First-principles data

Crystal & Space group & System & measured & Method & Remark & Energy of formation [eV per atom] \\
\hline
Pb3Si & Pmma & - & - & DFT (PBEsol) & - & 0.42 \\
orthorhombic BiYCs$_2$Te & Pbcm & - & - & r2SCAN meta-GGA & - & -1.09 \\
rhombohedral AuSbSe$_2$ & R-3m & - & - & rSCAN & doubtful: it includes the strain energy of another functional's geometry & -0.07 \\
monoclinic Al$_8$Ga$_{23}$NiZrSb$_{32}$ & Cm & - & - & r2SCAN+rVV10 & - & -0.17 \\
Mn$_{0.25}$Co$_{0.75}$Si & P2$_1$3 & substitutionally disordered alloy & - & r2SCAN meta-GGA & - & -0.41 \\
TiVGeC & P63mc & - & - & r2SCAN meta-GGA & - & -0.71 \\
In2GaBSbP3 & Pmm2 & - & - & optB88-vdW & doubtful: it includes the strain energy of another functional's geometry & -0.05 \\
hexagonal Cu$_3$Mg & P6$_3$/mmc & - & - & r2SCAN meta-GGA & - & -0.04 \\
trigonal Sn$_2$GeS$_5$Se & P3m1 & - & - & r2SCAN meta-GGA & doubtful: it includes the strain energy of another functional's geometry & -0.38 \\
tetragonal PbAu$_2$Ca$_2$ & P4/mbm & - & - & r2SCAN meta-GGA & - & -0.77 \\
triclinic SrCuC$_2$O$_6$ & P-1 & - & - & r2SCAN+U & - & -1.89 \\
MoPd2 & Cmcm & - & - & N12 & - & -0.09 \\
monoclinic GePoS & P2$_1$/m & - & - & OFR2 & doubtful: it includes the strain energy of another functional's geometry & -0.02 \\
Pd3Cd & P63/mmc & - & - & r2SCAN meta-GGA & - & -0.29 \\
Ca4PdN2 & Cmcm & - & - & r2SCAN meta-GGA & - & -0.81 \\
rhombohedral La$_4$N$_2$F & R-3m & - & - & DFT (PBEsol) & - & -1.62 \\
tetragonal Cu$_2$Sc$_2$Ba$_3$O$_5$Te$_2$ & I4/mmm & - & - & DFT-LDA & - & -2.59 \\
V2FeNi5 & Pbam & - & - & r2SCAN meta-GGA & - & -0.15 \\
orthorhombic molybdenum(IV) oxide & Pnma & - & MoO2 (P21/c): formation enthalpy -588.9 kJ/mol (298 K) & r2SCAN+U & - & -1.97 \\
zero-dimensional perovskite tetracesium lead hexabromide & R-3c & - & - & DFT (PBE) & - & -1.60 \\
cubic TaAgBa$_2$O$_6$ & Fm-3m & - & - & r2SCAN meta-GGA & - & -2.45 \\
Li2HfTiIr2GeSi & R3m & - & - & r2SCAN meta-GGA & - & -0.84 \\
trigonal RhPCl$_2$ & P3m1 & - & - & r2SCAN+rVV10 & - & -0.98 \\
triclinic Cu$_9$O$_{20}$P$_4$H$_2$ & P-1 & - & - & r2SCAN meta-GGA & - & -1.48 \\